Simulation summary

1. CuAu-ordered In₀.₅Al₀.₅As (P4̄m2, no. 115), evaluated at temperature T = 300 K: r2SCAN+rVV10 lattice thermal conductivity (a) 27 W/(m K), lattice thermal conductivity (b) 27 W/(m K), lattice thermal conductivity (c) 20 W/(m K)
2. manganese palladium oxide MnPdO₄ (C2/m, no. 12), evaluated at temperature T = 600 K: r2SCAN+U+rVV10 lattice thermal conductivity 49 W/(m K), isotopically pure lattice thermal conductivity 51 W/(m K), lattice thermal conductivity in 100 nm grains 31 W/(m K), lattice thermal diffusivity 14 mm²/s, isochoric heat capacity 3.45 MJ/(m³ K), heat capacity weighted anharmonic linewidth percent of frequency 0.69
3. silver iron scandium oxide Ag₂FeScO₄ (P3̄m1, no. 164), evaluated at temperature T = 300 K: r2SCAN+U lattice thermal conductivity 20 W/(m K), isotopically pure lattice thermal conductivity 20 W/(m K), lattice thermal conductivity in 100 nm grains 12 W/(m K), lattice thermal diffusivity 7.6 mm²/s, isochoric heat capacity 2.55 MJ/(m³ K), heat capacity weighted anharmonic linewidth percent of frequency 2.2
4. Ba₄In₂Se₂S₅ (P4/mbm, no. 127), evaluated at temperature T = 600 K: r2SCAN+rVV10 lattice thermal conductivity (a) 0.73 W/(m K), lattice thermal conductivity (b) 0.73 W/(m K), lattice thermal conductivity (c) 0.75 W/(m K)